We ran LDA (VWN) on the (010) face of ordered W$_{0.5}$Mo$_{0.5}$ in Amm2, no. 38 (d$_{slab}$ = 8.9 Å) (remark: doubtful) and found that its density of states within about 0.2 eV of the Fermi level is 0.870 states/eV per atom.
We ran r²SCAN on KCo$_2$As$_2$ in I4/mmm, no. 139 and found that its elastic constant (C11) is 122 GPa, its elastic constant (C12) is 36.7 GPa, its elastic constant (C13) is 32.1 GPa, its elastic constant (C33) is 62.0 GPa, its elastic constant (C44) is 29.0 GPa and its elastic constant (C66) is 63.4 GPa.
We ran r2SCAN+rVV10 on ordered Rb$_{2.5}$Na$_{0.5}$As in P6$_3$/mmc, no. 194 and found that its mean electron mass is 0.16 m_e.
When electrons in TaVO5 in Pnma is calculated with HSE06 + SOC, the Seebeck coefficient at 900 K (doping 1e+18 per cm³) is -631 μV/K, the Seebeck coefficient at 900 K (doping 1e+19 per cm³) is -434 μV/K, the Seebeck coefficient at 900 K (doping 1e+20 per cm³) is -245 μV/K and the Seebeck coefficient at 900 K (doping 1e+21 per cm³) is -96 μV/K.